Simulation summary

Within r²SCAN, ordered Hf₀.₅Ti₂.₅N₂ (C2/m) is found to have a mean Bader charge (Hf) of 2.06 e, a mean Bader charge (Ti) of 1.15 e and a mean Bader charge (N) of -1.95 e.

Ra₂CmSbO₆ (Fm-3m) was studied in r2SCAN shifted to the HSE06 gap, where its refractive index at long wavelengths equals 1.99, its electronic permittivity equals 3.96, its refractive index at 589 nm equals 2.03, its Abbe number equals 40, its onset of direct absorption at 1 per μm equals 4.56 eV and its calculated onset above band gap equals 0.41 eV.

Within r2SCAN+rVV10, C₁₀H₈Cl₂Cu₂N₂ (P2₁/c) is found to have an elastic constant (C11) of 29.7 GPa, an elastic constant (C12) of 11.0 GPa, an elastic constant (C13) of 13.1 GPa, an elastic constant (C22) of 49.8 GPa, an elastic constant (C23) of 12.8 GPa and an elastic constant (C33) of 26.0 GPa.

Ca₂Pd₉Zr (P4/mmm) was studied in r²SCAN, where its permittivity at 633 nm (ε1) equals 11 and its permittivity at 633 nm (ε2) equals 25.

Au₈HfSc₅ (Cmmm) was studied in r2SCAN+SOC (remark: doubtful: the average over energy may be far from the value at the Fermi level itself, and can even change the other way), where its density of states within about 0.4 eV of the Fermi level equals 0.669 states/eV per atom.

Within r2SCAN+U, Na4CoO3 (Cc) is found to have a mean Bader charge (Na) of 0.84 e, a mean Bader charge (Co) of 0.99 e and a mean Bader charge (O) of -1.45 e.

Within r²SCAN, As₄FeRh (P2/m) is found to have a states at the Fermi level of 0.28 per eV per atom.

xenotime-type lanthanum orthophosphate was studied in r²SCAN, where its field gradient Vzz (La) equals -10.0 ×10²¹ V/m², its field gradient's asymmetry (La) equals 0.00, its quadrupole coupling size (La) equals 49.9 MHz, its highest NQR line (La) equals 10.7 MHz, its field gradient Vzz (P) equals -0.89 ×10²¹ V/m² and its field gradient's asymmetry (P) equals 0.00.